First-principles data

- H$_3$Np (space group P$\bar{3}$m1, #164), neutral missing H atom (v$_{\mathrm{H}}$) (site 1 of 3), 48-atom cell, H-rich growth conditions: PET-OMat-S (machine-learned potential) (remark: doubtful: the cells may differ in a second way, such as a distortion that only some of them made, so their differences needn't come from the stated change) formation energy E$_f$ 0.55 eV
- Sr3BN3 (space group P4/mmm), neutral N vacancy, N-rich: r²SCAN formation energy E$_f$ 2.56 eV
- rock-salt NTi (space group Fm$\bar{3}$m, #225), neutral missing N atom (v$_{\mathrm{N}}$), at the N-rich extreme: r²SCAN formation energy E$_f$ 3.05 eV
- Ca3BeCdAs2S2 (space group R-3m), neutral S vacancy, S-rich: r2SCAN+rVV10 formation energy E$_f$ 5.39 eV
- Sr3Ga3Ge2TaO14 (space group P321), neutral O vacancy (next to 1 Ga and 1 Ge), 46-atom cell, from the pure elements: HSE (remark: doubtful: it includes the strain energy of another functional's geometry) formation energy E$_f$ 3.92 eV
- AsC$_2$SnTa$_4$ (space group P$\bar{6}$m2, #187), neutral Ta self-interstitial (Ta$_{\mathrm{i}}$), 32-atom cell, chemical potentials of the pure elements: optB88-vdW (remark: doubtful: it includes the strain energy of another functional's geometry) formation energy E$_f$ 5.97 eV
- MgTe$_5$Y$_4$ (space group I4/m, #87), neutral B interstitial (B$_{\mathrm{i}}$), 30-atom cell, chemical potentials of the pure elements: MACE-MPA-0 (machine-learned potential) formation energy E$_f$ 1.53 eV
- P$_2$Zr (space group Pnma, #62), neutral missing Zr atom (v$_{\mathrm{Zr}}$), at the Zr-rich extreme: r²SCAN formation energy E$_f$ 5.03 eV
- NbS$_3$SeW, neutral S-on-Se antisite defect (S$_{\mathrm{Se}}$) in a sheet, 36-atom cell, chemical potentials of the pure elements: rMS-RPBEl (remark: doubtful: it includes the strain energy of another functional's geometry) formation energy E$_f$ -0.28 eV
- Sn2MoO6 (space group P42/mnm), neutral Sn vacancy, Sn-rich: r2SCAN+U formation energy E$_f$ 4.49 eV
- La$_2$Te$_5$ (space group Cmcm, #63), neutral La self-interstitial (La$_{\mathrm{i}}$), 28-atom cell, La-rich growth conditions: rMS-RPBEl (remark: doubtful: it includes the strain energy of another functional's geometry) formation energy E$_f$ 1.91 eV
- calcite-type CCoO$_3$, neutral missing C atom (v$_{\mathrm{C}}$), at the C-rich extreme: r2SCAN+U formation energy E$_f$ 6.84 eV
- O$_6$PdV$_2$ (space group P$\bar{1}$, #2), neutral missing O atom (Va$_{\mathrm{O}}$), at the O-rich extreme: r²SCAN formation energy E$_f$ 2.65 eV
- CGa$_3$N$_3$Si (space group Pm, #6), neutral missing N atom (v$_{\mathrm{N}}$), at the N-rich extreme: r²SCAN formation energy E$_f$ 4.12 eV
- AuBa$_5$Rh$_2$ (space group Fmmm, #69), neutral Rh self-interstitial (Rh$_{\mathrm{i}}$), 32-atom cell, chemical potentials of the pure elements: PET-OMAD-S (machine-learned potential) formation energy E$_f$ 0.86 eV
- CdGeIn$_2$O$_6$ (space group R3, #146), neutral H interstitial (H$_{\mathrm{i}}$), 40-atom cell, chemical potentials of the pure elements: PET-OMat-S (machine-learned potential) formation energy E$_f$ 0.22 eV